First-principles data

crystal & symmetry & method & result \\
\hline
Sc3CBi & Pm-3m, cubic & the Boltzmann equation for a metal (on r²SCAN's electron-phonon coupling, with PBEsol's spin-orbit correction) & electronic mean free path ℓ at T = 300 K from r²SCAN, with any spin–orbit coupling correction included 3.8 nm; phonon contribution to the electrical resistivity at 300 K at the r2SCAN level, with any spin-orbit coupling (SOC) correction included 36.15 μΩ-cm; electrical resistivity of a square nanowire 8 nm wide at 300 K (r2SCAN, with any SOC correction) 54.4 μΩ-cm; τ_Drude (300 K, r2SCAN, SOC-corrected where applicable) 8.5 fs; ratio of the largest to the smallest principal resistivity 1.00; electrical resistivity due to phonon scattering at 300 K along the least resistive direction 36.15 μΩ-cm \\
hexagonal ZrP & P63/mmc, hexagonal & phonons alone in r²SCAN, at 300 K & electronic mean free path ℓ at T = 300 K from r²SCAN, with any spin–orbit coupling correction included 9.0 nm; phonon contribution to the electrical resistivity at 300 K at the r2SCAN level, with any spin-orbit coupling (SOC) correction included 29.14 μΩ-cm \\
Hf3Re2Au & P4/mmm, tetragonal & the Boltzmann equation for a metal (on r²SCAN's electron-phonon coupling, with PBEsol's spin-orbit correction) & electronic mean free path ℓ at T = 300 K from r²SCAN, with any spin–orbit coupling correction included 6.4 nm; ρph(300 K) 36.05 μΩ-cm; electrical resistivity of a square nanowire 8 nm wide at 300 K (r2SCAN, with any SOC correction) 50.2 μΩ-cm; τ_Drude (300 K, r2SCAN, SOC-corrected where applicable) 10.0 fs; resistivity anisotropy ρ_max/ρ_min (r2SCAN, with any spin-orbit correction) 1.31; lowest principal value of ρe-ph at 300 K from r2SCAN with any correction for spin-orbit interaction 30.31 μΩ-cm \\
La3Pd4Ge4 & Immm & phonons alone in r²SCAN, at 300 K & electronic mean free path ℓ at T = 300 K from r²SCAN, with any spin–orbit coupling correction included 2.6 nm; phonon contribution to the electrical resistivity at 300 K at the r2SCAN level, with any spin-orbit coupling (SOC) correction included 83.46 μΩ-cm \\